r²SCAN gives monoclinic Ba2Cs2O6Te (space group C2/m) an energy above hull of 69 meV/atom, a cohesive energy of 4.26 eV/atom, a density of 5.14 g/cm³ and a formation energy with spin-orbit coupling of -2.009 eV/atom.